DFT results

CaIr2Nb2 [No. 139] by LDA -> unit cell volume 197.7 Å³, number of formula units Z 2